rhombohedral Pt$_{6}$CoMn (R$\bar{3}$m, #166) by DFT (PBEsol) → volume of the conventional unit cell (hexagonal axes) 349.3 Å³, number of atoms in the cell 24
ReSe2Cl12 (Fdd2) by r2SCAN+rVV10 → volume of the conventional unit cell 3038 Å³, number of atoms in the cell 120
CsKCu4P2 (R3m) by HSE06 hybrid DFT → volume of the unit cell (hexagonal axes) 664.1 Å³, number of formula units Z 3, volume per atom 27.67 Å³
monoclinic Ge$_{2}$Sn$_{2}$S$_{3}$Se (Cm, #8) by SevenNet-l3i5 (machine-learned potential) → unit cell volume 390.5 Å³, number of formula units Z 2
tetragonal TiLiO$_{3}$ (P4mm, #99) by DFT (PBEsol) → conventional cell volume (5 atoms) 57.26 Å³
trigonal LaSr (P$\bar{3}$m1, #164) by r2SCAN-L → unit-cell volume 182.0 Å³, number of atoms in the cell 4
BaPbO3 (Imma) by DFT (PBE) → cell volume V 328.5 Å³, number of atoms in the cell 20
orthorhombic InPt$_{2}$Ca$_{2}$ (Immm, #71) by r2SCAN+SOC → volume of the conventional unit cell 224.8 Å³, number of atoms in the cell 10
orthorhombic AlCaNO (Pmc2$_{1}$, #26) by MACE-MPA-0 (machine-learned potential) → unit cell volume 108.6 Å³, number of formula units Z 2, volume per atom 13.58 Å³
triclinic CaSrN$_{2}$H (P$\bar{1}$, #2) by r2SCAN meta-GGA → unit cell volume (10 atoms) 162.1 Å³
Co2TiSi (Fm-3m) by DFT (PBE) → cell volume (16 atoms) 190.1 Å³
Na3Cr(BO3)(PO4) (P21/m) by r2SCAN+U → unit cell volume 296.7 Å³, number of formula units Z 2, volume per atom 11.41 Å³
monoclinic Ga$_{3}$P$_{2}$N (Cc, #9) by SevenNet-l3i5 (machine-learned potential) → conventional cell volume 414.9 Å³, number of atoms in the cell 24, volume per atom 17.29 Å³
cubic Rb$_{2}$SeF$_{6}$ (Fm$\bar{3}$m, #225) by r2SCAN meta-GGA → conventional cell volume (Z = 4) 639.0 Å³
orthorhombic Sn$_{3}$Sr$_{4}$Si (Pmm2, #25) by optPBE-vdW → cell volume V 267.9 Å³, number of formula units Z 1
tetragonal Ta$_{4}$Zr$_{3}$ (I4/mmm, #139) by r2SCAN meta-GGA → volume of the conventional unit cell 283.1 Å³, number of formula units Z 2
tetragonal AgTi (P4/mmm, #123) by r2SCAN meta-GGA → unit cell volume 34.16 Å³, number of atoms in the cell 2
tetragonal TaZr$_{5}$Si$_{4}$ (P4/mbm, #127) by r2SCAN meta-GGA → cell volume V 363.2 Å³, number of formula units Z 2
cubic VRhBa$_{2}$O$_{6}$ (Fm$\bar{3}$m, #225) by PET-MAD-S 1.6 (machine-learned potential) → volume of the conventional unit cell 496.7 Å³, number of atoms in the cell 40
orthorhombic ordered Sc$_{0.75}$Al$_{0.25}$N (Cmmm, #65) by r2SCAN+SOC → volume of the conventional unit cell 170.4 Å³, number of atoms in the cell 16
orthorhombic TiSi (Cmcm, #63) by DFT (PBEsol) → unit cell volume (Z = 4) 116.1 Å³
trigonal Sb$_{2}$AlP$_{2}$As (P3m1, #156) by DFT (PBE) → cell volume (Z = 1) 186.0 Å³
rhombohedral AlLuMgO$_{4}$ (R3m, #160) by SevenNet-l3i5 (machine-learned potential) → unit cell volume (hexagonal axes) 245.5 Å³, number of atoms in the cell 21
gamma-CuBr (F-43m) by PET-OMat-S (machine-learned potential) → volume of the unit cell (Z = 4) 185.4 Å³